Computed values

Formula  Functional  Remark  Result
SrCO<sub>3</sub>(101) grown on cubic C(100)  r²SCAN+rVV10 with HSE06 band edges  -  band offset VBM(SrCO<sub>3</sub>) − VBM(C) -2.49 eV; band offset CBM(SrCO<sub>3</sub>) − CBM(C) -1.40 eV
SeO<sub>2</sub>(100) grown on GdTaO<sub>4</sub>(001)  r²SCAN+rVV10 with HSE06 band edges  4f levels left out  band offset VBM(SeO<sub>2</sub>) − VBM(GdTaO<sub>4</sub>) -0.378 eV; band offset CBM(SeO<sub>2</sub>) − CBM(GdTaO<sub>4</sub>) -0.963 eV
cubic PbTiO<sub>3</sub>(100) grown on MoSe<sub>2</sub>(0001)  r²SCAN+rVV10 with HSE06 band edges  -  band offset VBM(PbTiO<sub>3</sub>) − VBM(MoSe<sub>2</sub>) -0.200 eV; band offset CBM(PbTiO<sub>3</sub>) − CBM(MoSe<sub>2</sub>) 1.11 eV
LiAlGe(110) grown on monoclinic Ga<sub>2</sub>O<sub>3</sub>(100)  r²SCAN+rVV10 with HSE06 band edges  -  band offset VBM(LiAlGe) − VBM(Ga<sub>2</sub>O<sub>3</sub>) 4.37 eV; band offset CBM(LiAlGe) − CBM(Ga<sub>2</sub>O<sub>3</sub>) 0.523 eV
ZnAl<sub>2</sub>O<sub>4</sub>(110) grown on ZnGa<sub>2</sub>O<sub>4</sub>(110)  r²SCAN+rVV10 with HSE06 band edges  -  band offset VBM(ZnAl<sub>2</sub>O<sub>4</sub>) − VBM(ZnGa<sub>2</sub>O<sub>4</sub>) 0.130 eV; band offset CBM(ZnAl<sub>2</sub>O<sub>4</sub>) − CBM(ZnGa<sub>2</sub>O<sub>4</sub>) 1.75 eV
AlF<sub>3</sub>(01-12) grown on InNbO<sub>4</sub>(010)  r²SCAN+rVV10 with HSE06 band edges  -  band offset VBM(AlF<sub>3</sub>) − VBM(InNbO<sub>4</sub>) -2.70 eV; band offset CBM(AlF<sub>3</sub>) − CBM(InNbO<sub>4</sub>) 3.17 eV
Bi<sub>2</sub>Se<sub>3</sub>(0001) grown on InPS<sub>4</sub>(100)  r²SCAN+rVV10 with HSE06 band edges  -  band offset VBM(Bi<sub>2</sub>Se<sub>3</sub>) − VBM(InPS<sub>4</sub>) 1.52 eV
BaI<sub>2</sub>(001) grown on AlGaN<sub>2</sub>(010) [wurtzite (10-10)], coincidence cell 3  r²SCAN+rVV10 with HSE06 band edges  -  band offset VBM(BaI<sub>2</sub>) − VBM(AlGaN<sub>2</sub>) -0.369 eV; band offset CBM(BaI<sub>2</sub>) − CBM(AlGaN<sub>2</sub>) -0.861 eV
P3121 Te(10-10) on P21/c Pb2O3(10-1)  r²SCAN+rVV10 with HSE06 band edges  -  band offset VBM(Te) − VBM(Pb<sub>2</sub>O<sub>3</sub>) 1.81 eV; band offset CBM(Te) − CBM(Pb<sub>2</sub>O<sub>3</sub>) 0.24 eV
CaHI(001) grown on WSe<sub>2</sub>(0001)  r²SCAN+rVV10 with HSE06 band edges  -  band offset VBM(CaHI) − VBM(WSe<sub>2</sub>) -1.51 eV; band offset CBM(CaHI) − CBM(WSe<sub>2</sub>) 0.99 eV
I-42d ZnGeAs2(110) on F-43m AlAs(110)  r²SCAN+rVV10  not checked against measurements  band offset VBM(ZnGeAs<sub>2</sub>) − VBM(AlAs) 0.64 eV; band offset CBM(ZnGeAs<sub>2</sub>) − CBM(AlAs) -0.43 eV
YN(100) grown on SrO<sub>2</sub>(001)  r²SCAN+rVV10 with HSE06 band edges  -  band offset VBM(YN) − VBM(SrO<sub>2</sub>) 1.92 eV; band offset CBM(YN) − CBM(SrO<sub>2</sub>) -1.72 eV